DFT results

| crystal | space group | functional | result |
|---|---|---|---|
| Ba2PtGa3 | Pmm2 | r²SCAN | ⟨V_Bader⟩(Ba) 28.5 Å³; ⟨V_Bader⟩(Pt) 32.0 Å³; ⟨V_Bader⟩(Ga) 25.7 Å³ |
| C26H22Cu3N8O10 | P-1 | r2SCAN+rVV10 | ⟨V_Bader⟩(Cu) 12.4 Å³; ⟨V_Bader⟩(C) 8.9 Å³; ⟨V_Bader⟩(O) 17.3 Å³; ⟨V_Bader⟩(N) 12.9 Å³; ⟨V_Bader⟩(H) 5.1 Å³ |
| Sc6AuGa3 | P21/m | r²SCAN | ⟨V_Bader⟩(Sc) 13.0 Å³; ⟨V_Bader⟩(Au) 35.4 Å³; ⟨V_Bader⟩(Ga) 29.8 Å³ |
| VCrB4 | I-4m2 | r²SCAN | ⟨V_Bader⟩(V) 8.0 Å³; ⟨V_Bader⟩(Cr) 8.1 Å³; ⟨V_Bader⟩(B) 7.6 Å³ |
| Au2GaAlSe4 | I-4 | r2SCAN+rVV10 | ⟨V_Bader⟩(Au) 26.2 Å³; ⟨V_Bader⟩(Ga) 14.6 Å³; ⟨V_Bader⟩(Al) 6.5 Å³; ⟨V_Bader⟩(Se) 29.7 Å³ |
| Li5V7O12 | P1 | r2SCAN+U | ⟨V_Bader⟩(Li) 2.8 Å³; ⟨V_Bader⟩(V) 8.1 Å³; ⟨V_Bader⟩(O) 12.0 Å³ |
| SrPd2Ga3 | Cmcm | r²SCAN | ⟨V_Bader⟩(Sr) 19.7 Å³; ⟨V_Bader⟩(Pd) 20.7 Å³; ⟨V_Bader⟩(Ga) 18.0 Å³ |
| TaFe4Ir | F-43m | r²SCAN | ⟨V_Bader⟩(Ta) 13.6 Å³; ⟨V_Bader⟩(Fe) 11.1 Å³; ⟨V_Bader⟩(Ir) 19.6 Å³ |